Simulation summary

## CsCa(N3)3·H2O (P-1), chlorine dopant on an oxygen site, in equilibrium with the phases into which the crystal would decompose
r²SCAN with HSE06 band edges results
formation energy with the Fermi level at midgap: 2.26 eV

## CuZnAs (P63mc)
HSEsol results
remark: doubtful
computed minimum direct band gap: 0.260 eV

## P63/mmc WSe2(0001) on Cm AlGa3N4(010) [wurtzite (11-20)]
r²SCAN+rVV10 with HSE06 band edges results
valence band offset (WSe2 relative to AlGa3N4): 1.27 eV
conduction band offset (WSe2 relative to AlGa3N4): -1.05 eV

## Sn2F3Cl (P213), bromine dopant on a chlorine site, 1 in 4
HSE results
computed largest energy gap near the Fermi level: 4.342 eV
computed energy of the lowest unoccupied state relative to the highest occupied state: 4.342 eV

## SrF3 (P21/m)
r²SCAN results
C44: 40.1 GPa
C55: 10.5 GPa
C66: 27.3 GPa
C15: -2.2 GPa
C25: -9.0 GPa
C35: 7.9 GPa

## SrCu(OH)4·H2O (P2/c)
r²SCAN results
electron effective mass me* along the b direction: 13 m_e
electron m* at 18° relative to [10−1]: 14 m_e

## Sr2BiAlO5 (P21)
r²SCAN results
density: 5.74 g/cm^3
E_coh per atom: 5.28 eV/atom

## Cd3HgZn2S6 (P3m1)
optB88-vdW results
formation energy per atom: -0.73 eV/atom

## SrTa11Si24 (C2)
r²SCAN results
bulk modulus B0: 175 GPa

## trigonal Ag2F(01-11)/hexagonal ZnS(10-10)
r²SCAN+rVV10 results
remark: this method failed a lab check: work of separation
interfacial work of separation: 1.09 J m-2

## Cr2CoIr (P4/mmm)
r²SCAN + spin-orbit coupling results
μ_orb of Cr (spins ∥ c): -0.008 μ_B
μ_orb of Co (spins ∥ c): 0.088 μ_B

## Rh3AuGe4 (Pm)
r²SCAN results
plasma energy: 3.58 eV
root mean square (RMS) electron velocity on the Fermi surface: 6.42 ×10⁵ m/s
λ × ρ0: 26.6 ×10⁻¹⁶ Ω m²
lowest plasma frequency ωp: 2.60 eV
highest plasma frequency ωp in any direction: 4.96 eV
electrical resistivity times electron mean free path (ρ·λ) for transport along the best axis: 14.4 ×10⁻¹⁶ Ω m²